DFT results

- Cs2NaCoF6 (space group #225): hybrid DFT (HSE06) computed least direct gap 4.19 eV
- CaRhAl4Si2 (space group #123): DFT (r2SCAN) volume 17.8 Å³ per atom